DFT results

DFT-r2SCAN run on HfB2O5 (space group No. 140) finished: formation energy = -3.01 eV per atom
PET-OMAD-S (machine-learned potential) run on NbBa2Li3N4 (space group No. 15) finished: formation energy = -0.90 eV per atom
DFT-HSE06 run on Pd3B2 (space group No. 167) (remark: doubtful: it includes the strain energy of another functional's geometry) finished: formation energy = -0.24 eV per atom
DFT-r2SCAN run on Ca2Ag9In (space group R-3m) finished: formation energy = -0.11 eV per atom
DFT-r2SCAN run on barium hafnium sulfide (space group No. 127) finished: formation energy = -2.13 eV per atom
SevenNet-l3i5 (machine-learned potential) run on Co2Pt5Zr (space group No. 139) finished: formation energy = -0.51 eV per atom
r2SCAN+rVV10 run on ZrSeS2 (space group P21/m) finished: formation energy = -1.33 eV per atom
r2SCAN+rVV10 run on Mg3BiO5 (space group No. 1) finished: formation energy = -2.31 eV per atom